Simulation summary

## In2Al5As5Bi2 in No. 160
r²SCAN results
unit cell volume (hexagonal axes): 1130 Å³
number of formula units Z: 3

## Ni3Si in Pm-3m
LDA results
unit cell volume (4 atoms): 40.33 Å³

## FrCsBaSrF6 in No. 216
PET-MAD-S 1.6 (machine-learned potential) results
unit cell volume: 954.9 Å³
number of atoms in the cell: 40
volume per atom: 23.87 Å³

## Zr3HfCN3 in No. 107
HSE06 results
unit cell volume (16 atoms): 192.8 Å³

## Cu2HgGeTe4 in No. 5
r²SCAN results
unit cell volume: 460.4 Å³
number of atoms in the cell: 16
volume per atom: 28.77 Å³

## zirconium vanadium carbide ZrV2C in No. 63
r²SCAN results
unit cell volume (Z = 4): 205.2 Å³

## La-Au-Zn-Ag compound La2AuZnAg2 in No. 8
HSE03 results
unit cell volume (Z = 4): 585.9 Å³

## germanium diselenide (GeSe2) in No. 33
r2SCAN+rVV10 results
unit cell volume (Z = 4): 320.4 Å³
volume per atom: 26.70 Å³